When Co3CdMg2O6 (P3m1) is calculated with PET-OMat-S (machine-learned potential), the cell volume (12 atoms) is 124.7 Å³ and the volume per atom is 10.39 Å³. When V5CaO7 (P2_1) is calculated with r2SCAN+U, the cell volume is 270.4 Å³ and the number of atoms in the cell is 26. When NiRhMo2 (Pmmn) is calculated with r2SCAN, the cell volume is 110.0 Å³ and the number of formula units Z is 2. We ran r2SCAN on Y4SiTe4 (I4/m) and found that its cell volume is 572.6 Å³ and its number of formula units Z is 2. When ZrCaTe3 (P6_3/mmc) is calculated with PBE, the cell volume is 326.6 Å³, the number of atoms in the cell is 10 and the volume per atom is 32.66 Å³. We ran r2SCAN on Au2Hf3Zr4N6 (R-3m) and found that its cell volume (hexagonal axes, Z = 3) is 606.1 Å³. When Ti2Se (P6_3/mmc) is calculated with MS-PBEl, the cell volume (Z = 2) is 105.2 Å³. We ran LDA on MoSSe (P3m1) and found that its cell volume (Z = 3) is 162.2 Å³ and its volume per atom is 18.03 Å³. When In2MgS4 (I-4) is calculated with PBE, the cell volume is 368.9 Å³ and the number of atoms in the cell is 14. We ran PBEsol on ordered Hg0.25Zn0.75Se (P3m1) and found that its cell volume is 191.6 Å³ and its number of atoms in the cell is 8. We ran HSE06 on HgMg2Te3 (Cc) and found that its cell volume (Z = 4) is 822.7 Å³ and its volume per atom is 34.28 Å³. We ran vdW-DF on RhLaCa2Sr (P4/mmm) and found that its cell volume (Z = 1) is 187.6 Å³ and its volume per atom is 37.52 Å³. We ran PET-OMAD-S (machine-learned potential) on epsilon-HfH2 (I4/mmm) and found that its cell volume (Z = 2) is 50.90 Å³ and its volume per atom is 8.483 Å³. We ran r2SCAN on CsPdI3 (C2/m) and found that its cell volume is 907.8 Å³ and its number of formula units Z is 4. When spinel Cr2FeS4 is calculated with revTPSS, the cell volume is 964.3 Å³ and the number of atoms in the cell is 56. When Cr2TiGe6 (C222) is calculated with SevenNet-l3i5 (machine-learned potential), the cell volume (18 atoms) is 266.8 Å³. We ran PBE on ZnCdSSe (P3m1) and found that its cell volume is 198.7 Å³ and its number of formula units Z is 2. We ran GFN1-xTB (tight binding) on zinc-blende GaAs (F-43m) and found that its cell volume is 192.7 Å³ and its number of formula units Z is 4. We ran SevenNet-l3i5 (machine-learned potential) on Ge2ZrNbO6 (Amm2) and found that its cell volume is 288.0 Å³ and its number of atoms in the cell is 20. We ran r2SCAN+SOC on InCu2Ba2 (Immm) and found that its cell volume is 281.9 Å³ and its number of atoms in the cell is 10. When MoCu3O3 (P2_1/m) is calculated with r2SCAN, the cell volume is 871.5 Å³, the number of formula units Z is 10 and the volume per atom is 12.45 Å³. When C8H8Br2O6 (P2_1/c) is calculated with r2SCAN+rVV10, the cell volume (48 atoms) is 519.8 Å³. When tetragonal GeS2 (I-42d) is calculated with r2SCAN, the cell volume is 289.3 Å³ and the number of formula units Z is 4. When BeRbSb (P6_3/mmc) is calculated with PET-OMAD-S (machine-learned potential), the cell volume (6 atoms) is 172.0 Å³ and the volume per atom is 28.67 Å³.